Compound	Symmetry	Case	Theory	Remark	Result
I-42d AgAlTe2(101) on Fm-3m HfO2(111)	-	-	r²SCAN+rVV10 with HSE06 band edges	-	valence offset (film less substrate) 3.01 eV; conduction offset (film less substrate) -0.463 eV
As$_{4}$CdGa$_{4}$Se	#160	Ga vacancy defect, 3a site, fractional coordinates 0, 0, 0.2, growth limit where the defect forms most readily	r²SCAN with HSE06 band edges	further charges may be stable	formation energy with Fermi level at valence band top (charge +1) 2.55 eV; formation energy with Fermi level at valence band top (charge 0) 3.21 eV; formation energy with Fermi level at valence band top (charge -1) 3.39 eV; formation energy with Fermi level at valence band top (charge -2) 3.71 eV; formation energy with Fermi level at valence band top (charge -3) 4.46 eV
Mg2CdZnS4	Amm2	-	AM05	-	theoretical band gap 2.24 eV
Nb5Mo4Co	P4/mmm	-	DFT (r2SCAN)	-	unscreened plasma energy of free electrons 5.72 eV; least unscreened plasma energy over polarisations 4.44 eV; lowest plasmon 11.28 eV; plasmonic quality −ε1/ε2 at 633 nm 0.16; sunlight absorbed by an opaque piece 34 %; daylight through a 10 nm film 18 %